amorphous Co63Nb20Ta10Fe7 by DFT (r2SCAN) (remark: a learned potential made the glass) -> volumetric mass density 9.950 g/cm³, CN_avg 12.42, bond length (mean) 2.647 Å, energy of formation 0.065 eV atom⁻¹
HfRu3C in Pm-3m, +0.8% biaxial strain in the (110) plane by DFT (r2SCAN) -> ρ_calc 12.13 g/cm³, mean nearest-neighbor separation 2.200 Å, minimum distance from Hf to its nearest neighbors 2.855 Å, distance from hafnium to the furthest atom in its first coordination sphere 2.893 Å, strain component in the direction normal to (110) -0.525 %
VSbO5 in Pnma by r2SCAN+U -> ρ_calc 4.30 g/cm³, formation energy with respect to competing phases -33 meV/atom
glassy silicon lanthanum oxide (La/(Si+La) = 0.42) by a learned potential -> volumetric mass density 4.140 g/cm³, number density 67.388 atoms/nm³, average coordination number of the cations 5.326